Computed values

[DFT (r2SCAN)] Pd4Sb in I4/m: C11 = 212 GPa, C12 = 163 GPa, C13 = 142 GPa, C33 = 183 GPa, C44 = 37.7 GPa, C66 = 52.0 GPa
[r²SCAN with HSE06 band edges] ScH2 on AlN(10-10) (remark: this method failed its lab check): n-SBH = 2.34 eV, p-SBH = 3.27 eV
[r²SCAN+rVV10] antimony(0001)–WC-terminated ditungsten carbide (110) interface: ideal work of separation (W_sep) = 1.46 J m⁻², wetting angle = 0 °, interfacial separation = 2.23 angstrom
[mBEEF] Ru4Cu3Ag2 in Imm2 (remark: doubtful: it includes the strain energy of another functional's geometry): formation energy from the elements = 0.41 eV atom⁻¹